Measured properties

formula	conventional cell volume (lab-measured)
Te (selenium type, hexagonal, P3121, 3 atoms per cell)	102 Å³, or 34.00 Å³ per atom